Calculated properties

PBEsol+DMFT predicts that a (10-10) slab of PdNi2 [#164] (film thickness 4.5 Å) has a γ of 117.18 mJ/(mol K²).
PBEsol+DMFT gives Ta2Mn3Al [Cmmm] a γ of 42.246 mJ/(mol K²).
PBEsol+DMFT gives LaFeIrSi2 [#119] a γ of 6.985 mJ/(mol K²).
PBEsol+DMFT predicts that HfZrNbTe6 [P3m1] has a γ of 13.959 mJ/(mol K²).
PBEsol+DMFT gives CoNi3 [#187] (biaxial ε_∥ = +1.5%, (0001) plane) a γ of 77.56 mJ/(mol K²).
PBEsol+DMFT predicts that Ni6AlSe2 [#107] has a γ of 20.511 mJ/(mol K²).
PBEsol+DMFT gives Ta2W2Ru [I4/mmm] a γ of 9.125 mJ/(mol K²).
PBEsol+DMFT gives Ti2Al2C3 [C2/m] (+6.75% shear strain between [001] and [010]) a γ of 6.202 mJ/(mol K²).
PBEsol+DMFT predicts that CaPdAgSi2 [#119] has a γ of 4.880 mJ/(mol K²).
PBEsol+DMFT gives a thin film exposing the (110) face of NiSe (ca. 9 Å thick, outermost selenium exchanged for sulfur) a γ of 15.562 mJ/(mol K²).
PBEsol+DMFT predicts that CaNi2Sb2 [#139] has a γ of 6.400 mJ/(mol K²).
PBEsol+DMFT predicts that BaMoSe3 [#194] (pressure: 4 GPa) has a γ of 53.95 mJ/(mol K²).
PBEsol+DMFT predicts that Ti4CN2O [#10] has a γ of 8.120 mJ/(mol K²).
PBEsol+DMFT predicts that Lu2NbVCo8 [#115] (superlattice with 1/1 periodicity) has a γ of 60.16 mJ/(mol K²).
PBEsol+DMFT predicts that MoAu2 [#63] (lattice fixed to that of MoPd2) has a γ of 6.561 mJ/(mol K²).
PBEsol+DMFT predicts that Pt5NiGeSi2 [#119] has a γ of 6.867 mJ/(mol K²).
PBEsol+DMFT predicts that CoPd2Zn [#99] (biaxial ε_∥ = +0.75%, (001) plane) has a γ of 57.04 mJ/(mol K²).
PBEsol+DMFT gives VMn2Si [Fm-3m] (at 7.5 GPa) a γ of 10.656 mJ/(mol K²).
PBEsol+DMFT predicts that Ta3V2N5 [#187] has a γ of 1.86 mJ/(mol K²).
PBEsol+DMFT gives a (100) slab of Fe2TlS2 [#139] (film thickness 3.6 Å) a γ of 38.220 mJ/(mol K²).
PBEsol+DMFT predicts that CuWS4 [#13] (pressure: 4 GPa) has a γ of 7.626 mJ/(mol K²).
PBEsol+DMFT predicts that Heusler HfCo2Sn [Fm-3m] has a γ of 24.668 mJ/(mol K²).
PBEsol+DMFT gives BaNbP2 [#166] a γ of 8.616 mJ/(mol K²).
PBEsol+DMFT gives Ta2FeSi2 [#127] (pressure: 8 GPa) a γ of 2.435 mJ/(mol K²).